DFT results

Crystal; Space group; Method; Reflectance trough wavelength [nm]; Reflectance at the local minimum of the reflection spectrum [%]
V6CrGe; Amm2; DFT-r2SCAN; 430; 53